Calculated properties

When orthorhombic TlPdCl$_3$ (space group Cmcm, #63) is calculated with r2SCAN+rVV10, the unit-cell volume is 469.2 Å³ and the number of formula units Z is 4.